Within DFT-r2SCAN, BaPdCuGa (R3m) is found to have a unit cell volume (hexagonal axes, Z = 3) of 280.0 Å³.

Within r2SCAN+rVV10, CuBS₂ (Pna2₁, no. 33) is found to have a unit cell volume (Z = 4) of 223.7 Å³ and a volume per atom of 13.98 Å³.